{"formula": "C₁₅H₁₇N₃O₂", "sg": "#2", "xc": "r2SCAN+rVV10", "energy above the hull (EAH) [meV atom⁻¹]": 189, "E_coh [eV atom⁻¹]": 4.88, "theoretical density [g/cc]": 1.41}
{"formula": "Na₁₄Zn₂S₉", "sg": "#147", "xc": "DFT (r2SCAN)", "energy above the hull (EAH) [meV atom⁻¹]": 20, "E_coh [eV atom⁻¹]": 3.02, "theoretical density [g/cc]": 2.14}
{"formula": "Ca₂MgS₃", "sg": "#71", "xc": "DFT (r2SCAN)", "energy above the hull (EAH) [meV atom⁻¹]": 40, "E_coh [eV atom⁻¹]": 4.62, "theoretical density [g/cc]": 2.61}
{"formula": "Sr₃MnHf₂O₉", "sg": "#164", "xc": "r2SCAN+U", "energy above the hull (EAH) [meV atom⁻¹]": 18, "theoretical density [g/cc]": 7.06, "formation energy per atom including spin-orbit coupling [eV atom⁻¹]": -3.326}
{"formula": "FrBa₂Co₂F₉", "sg": "#160", "xc": "r2SCAN+U", "energy above the hull (EAH) [meV atom⁻¹]": 24, "theoretical density [g/cc]": 6.00, "formation energy per atom including spin-orbit coupling [eV atom⁻¹]": -3.219}
{"formula": "KFe₂Mo₂O₁₀H₃", "sg": "#12", "xc": "r2SCAN+U", "energy above the hull (EAH) [meV atom⁻¹]": 14, "theoretical density [g/cc]": 3.76}
{"formula": "CaZrO₃", "sg": "#161", "xc": "DFT (r2SCAN)", "energy above the hull (EAH) [meV atom⁻¹]": 12, "E_coh [eV atom⁻¹]": 6.84, "theoretical density [g/cc]": 4.49, "expt.": "CaZrO3 (perovskite type, Pnma): density 4.621 g/cm³ (X-ray cell volume)"}
{"formula": "CaCrB₃O₇", "sg": "#67", "xc": "r2SCAN+U", "energy above the hull (EAH) [meV atom⁻¹]": 0.0, "theoretical density [g/cc]": 3.73}
{"formula": "La₆TeO₁₂", "sg": "#148", "xc": "DFT (r2SCAN)", "energy above the hull (EAH) [meV atom⁻¹]": 0.0, "E_coh [eV atom⁻¹]": 6.43, "theoretical density [g/cc]": 6.23, "formation energy per atom including spin-orbit coupling [eV atom⁻¹]": -3.268}
{"formula": "MgZnTe2", "sg": "Pnma", "xc": "r2SCAN+rVV10", "energy above the hull (EAH) [meV atom⁻¹]": 144, "E_coh [eV atom⁻¹]": 2.76, "theoretical density [g/cc]": 4.02, "formation energy per atom including spin-orbit coupling [eV atom⁻¹]": -0.629}
{"formula": "Ag₃AsS₄", "sg": "#121", "xc": "DFT (r2SCAN)", "energy above the hull (EAH) [meV atom⁻¹]": 10, "E_coh [eV atom⁻¹]": 3.05, "theoretical density [g/cc]": 4.81}
{"formula": "Cs₄La₆OsBr₁₃", "sg": "#2", "xc": "r2SCAN+rVV10", "energy above the hull (EAH) [meV atom⁻¹]": 0.0, "E_coh [eV atom⁻¹]": 4.27, "theoretical density [g/cc]": 4.67, "formation energy per atom including spin-orbit coupling [eV atom⁻¹]": -1.923}
{"formula": "RbTl₄Cl₅", "sg": "#71", "xc": "r2SCAN+rVV10", "energy above the hull (EAH) [meV atom⁻¹]": 32, "E_coh [eV atom⁻¹]": 3.08, "theoretical density [g/cc]": 5.48, "formation energy per atom including spin-orbit coupling [eV atom⁻¹]": -1.325}
{"formula": "Na₂LiIrBr₆", "sg": "#146", "xc": "r2SCAN+rVV10", "energy above the hull (EAH) [meV atom⁻¹]": 48, "E_coh [eV atom⁻¹]": 3.21, "theoretical density [g/cc]": 4.51, "formation energy per atom including spin-orbit coupling [eV atom⁻¹]": -1.171}
{"formula": "CaBO2(OH)", "sg": "P21", "xc": "DFT (r2SCAN)", "energy above the hull (EAH) [meV atom⁻¹]": 8, "E_coh [eV atom⁻¹]": 5.76, "theoretical density [g/cc]": 2.58}
{"formula": "KSn₃Cl₇", "sg": "#12", "xc": "r2SCAN+rVV10", "energy above the hull (EAH) [meV atom⁻¹]": 82, "E_coh [eV atom⁻¹]": 3.22, "theoretical density [g/cc]": 3.48, "formation energy per atom including spin-orbit coupling [eV atom⁻¹]": -1.343}